Calculated properties

compound  space group  lab value  functional  remark  result
Ni₄CuSn  C2/m  -  r²SCAN  -  formation energy relative to the convex hull 78 meV per atom; atomization energy per atom 4.31 eV atom⁻¹; DOS at the Fermi level 0.71 per eV per atom; band value of the electronic specific heat coefficient 10.08 mJ/(mol K²); crystal density 9.59 g/cm3; heat of formation with spin-orbit effects included -0.012 eV atom⁻¹
Pd3PtCu4  P4/mmm  -  r²SCAN  -  formation energy relative to the convex hull 16 meV per atom; atomization energy per atom 4.32 eV atom⁻¹; DOS at the Fermi level 0.55 per eV per atom; band value of the electronic specific heat coefficient 10.40 mJ/(mol K²); crystal density 11.98 g/cm3; heat of formation with spin-orbit effects included -0.118 eV atom⁻¹
Y₂MnFe₃Al₄C₂  Fmmm  -  PBEsol+DMFT  -  electronic specific heat coefficient C_el/T 25.82 mJ/(mol K²)
Ag₃PdF₈  C222  -  r²SCAN  -  formation energy relative to the convex hull 83 meV per atom; atomization energy per atom 2.97 eV atom⁻¹; DOS at the Fermi level 0.47 per eV per atom; band value of the electronic specific heat coefficient 13.3 mJ/(mol K²); crystal density 4.68 g/cm3
CoNi₅  Cmmm  -  PBEsol+DMFT  -  electronic specific heat coefficient C_el/T 142.32 mJ/(mol K²)
AuAg₂  Immm  -  PET-OMAD-S (machine-learned potential)  -  lowest zone-center optical phonon frequency (negative if imaginary) 84.81 1/cm; mean linear expansion coefficient α at 300 K 14.48 ×10⁻⁶ K⁻¹; Grüneisen parameter at 300 K 2.303; heat capacity C_p at 300 K 75.18 J/(mol K); entropy (298.15 K) 128.52 J/(mol K)
Mg₅TiRh₆  Cmmm  -  r²SCAN  -  formation energy relative to the convex hull 0.0 meV per atom; atomization energy per atom 4.45 eV atom⁻¹; DOS at the Fermi level 0.41 per eV per atom; band value of the electronic specific heat coefficient 11.5 mJ/(mol K²); crystal density 7.43 g/cm3
MnFeAs  P6̄2m  -  r²SCAN  -  formation energy relative to the convex hull 91 meV per atom; atomization energy per atom 3.79 eV atom⁻¹; DOS at the Fermi level 0.40 per eV per atom; band value of the electronic specific heat coefficient 2.79 mJ/(mol K²); crystal density 7.26 g/cm3
Sr3Zn2In3  Cmcm  -  r²SCAN  -  formation energy relative to the convex hull 23 meV per atom; atomization energy per atom 2.40 eV atom⁻¹; DOS at the Fermi level 0.68 per eV per atom; band value of the electronic specific heat coefficient 12.80 mJ/(mol K²); crystal density 5.31 g/cm3
Rh₃Cu  P4/mmm  -  r²SCAN  -  lowest zone-center optical phonon frequency (negative if imaginary) 129.8 1/cm; mean linear expansion coefficient α at 300 K 9.191 ×10⁻⁶ K⁻¹; Grüneisen parameter at 300 K 2.179; heat capacity C_p at 300 K 98.60 J/(mol K); entropy (298.15 K) 127.20 J/(mol K)
La8Ir5Pt  I-4  -  r²SCAN  -  formation energy relative to the convex hull 0.0 meV per atom; atomization energy per atom 6.03 eV atom⁻¹; DOS at the Fermi level 0.50 per eV per atom; band value of the electronic specific heat coefficient 16.5 mJ/(mol K²); crystal density 10.26 g/cm3; heat of formation with spin-orbit effects included -0.796 eV atom⁻¹
VRu₄Ge₃  I4/mmm  -  r²SCAN  -  formation energy relative to the convex hull 57 meV per atom; atomization energy per atom 5.48 eV atom⁻¹; DOS at the Fermi level 0.29 per eV per atom; band value of the electronic specific heat coefficient 5.44 mJ/(mol K²); crystal density 10.33 g/cm3
chalcopyrite CdSiAs2  I-42d  standard entropy 150.8 J/(mol K)  PET-OMAD-S (machine-learned potential)  -  mean linear expansion coefficient α at 300 K 6.104 ×10⁻⁶ K⁻¹; Grüneisen parameter at 300 K 0.747; heat capacity C_p at 300 K 91.48 J/(mol K); entropy (298.15 K) 135.72 J/(mol K)
ordered W₀.₅Mo₁.₅N₃  P6₃/mcm  -  PET-MAD, harmonic, at constant volume, on a structure that the potential relaxed and DFT didn't  -  harmonic heat capacity at 298 K by a learned potential 88.5 J/(mol K)
amorphous Zn55In16Sn15Si14 oxide  -  -  r2SCAN+rVV10  a learned potential made the glass  vibrational contribution to the entropy at 300 K 2.53 k_B per atom; phonon zero-point energy 68.0 meV per atom
nickel orthotellurate (Ni₃TeO₆)  R3  -  r2SCAN+U  -  S_vib at 50 K 6 J/(mol K); S_vib at 100 K 32 J/(mol K); S_vib at 200 K 104 J/(mol K); S_vib at 298 K 170 J/(mol K); S_vib at 600 K 319 J/(mol K); S_vib at 1000 K 440 J/(mol K)